First-principles data

diamond (carbon) by r2SCAN with spin–orbit coupling -> spin-orbit split-off energy 0.013 eV, spin splitting of the valence band 0.00 meV, coefficient α of the SOC-induced valence-band spin splitting 0.00 eV Å, energy separation of the spin-split conduction bands 0.00 meV, conduction-band spin-splitting constant α 0.00 eV Å
Cu3(OH)2F4 (P21/c) by r2SCAN, with a whole hole -> absorption cross-section at the first O K-edge peak with a full core hole 0.464 Mb, full-core-hole first-peak position in O 1s XAS 531.14 eV, first inflection point of the O K-edge with a full core hole 530.7 eV, O K-edge XANES main peak position with a full core hole 537.8 eV
6H-SiC (P63mc), +2% biaxial strain in the (11-20) plane by DFT (r2SCAN) -> total energy per atom referenced to zero strain 14.43 meV per atom, average of the two in-plane principal stresses (tension taken as positive) 10.86 GPa
TaIrCo4 (F-43m) by hybrid DFT (HSE06) (remark: doubtful) -> mean atomic volume 12.7 A^3/atom